Computed values

HgZn₂S₃ [Pmm2] by DFT-PBEsol (remark: doubtful) → static dielectric constant 12.5